chalcopyrite zinc tin nitride (I-42d, #122), +1% (001) biaxial strain, out-of-plane dimension fixed | PET-MAD-S 1.6 (machine-learned potential) | min. optical phonon freq. at Γ (imag. as negative) 146.7 cm^-1
Ga2AlAs3 (C222, #21) | PET-MAD-S 1.6+D3(BJ) (machine-learned potential) | min. optical phonon freq. at Γ (imag. as negative) 76.88 cm^-1 | lattice thermal conductivity (κxx + κyy + κzz)/3 at 300 K 29.65 W m-1 K-1 | isotopically pure lattice thermal conductivity κ_pure at 300 K, averaged over x, y and z 30.08 W m-1 K-1
Sc3S2 (R-3m), +4.5% shear strain between [11-20] and [0001] | PET-OMat-S (machine-learned potential) | min. optical phonon freq. at Γ (imag. as negative) 118.3 cm^-1
MAX-phase Ta2GaC, +1.2% (0001) biaxial strain | SevenNet-l3i5 (machine-learned potential) | min. optical phonon freq. at Γ (imag. as negative) 50.65 cm^-1
Mg3HgZn2Te6 (P3m1) | PET-OMat-S+D3(BJ) (machine-learned potential) | min. optical phonon freq. at Γ (imag. as negative) 16.07 cm^-1
Hf2ZrIn (P4/mmm, #123) | r2SCAN meta-GGA | min. optical phonon freq. at Γ (imag. as negative) 81.04 cm^-1
delta-tungsten mononitride, +3.6% [1-100]/[11-20] shear strain | HSE06 hybrid DFT | min. optical phonon freq. at Γ (imag. as negative) 458.9 cm^-1
W2GaC (R3m, #160), -1.2% (0001) biaxial strain | HSE06 hybrid DFT | min. optical phonon freq. at Γ (imag. as negative) 99.64 cm^-1
V6Mo3MnCr2 (Cmmm, #65), ε = +2.4% along [010], all other strain components zero | DFT (PBEsol) | min. optical phonon freq. at Γ (imag. as negative) 147.7 cm^-1
Ga4NP2As (Pmm2, #25) | DFT (PBEsol) | min. optical phonon freq. at Γ (imag. as negative) 71.01 cm^-1
SrNi2Al (R-3m) | HSE06 hybrid DFT | min. optical phonon freq. at Γ (imag. as negative) 76.88 cm^-1
dolomite (CaMgC2O6) | r2SCAN meta-GGA | min. optical phonon freq. at Γ (imag. as negative) 152.2 cm^-1